crystal  space group  system  method  longest center-to-vertex distance in the Ge coordination polyhedron [Å]  ΔV/V0 [%]
Sn2Si2CGe3  Amm2, orthorhombic  at 2 GPa  r2SCAN  2.578  -2.452